Calculated properties

HSE06 hybrid DFT run on ordered Ga0.25Al0.75N in No. 6, nitrogen-on-gallium antisite defect finished: transition level above valence band (-1/-2) = 3.70 eV, transition level below conduction band (-1/-2) = 1.23 eV, transition level above valence band (-2/-3) = 3.90 eV, transition level below conduction band (-2/-3) = 1.02 eV
HSE06 hybrid DFT run on Hf2(CN2)N2 in No. 164, hafnium-site aluminum (remark: further charges may be stable) finished: transition level above valence band (+1/-1) = 0.33 eV, transition level below conduction band (+1/-1) = 3.21 eV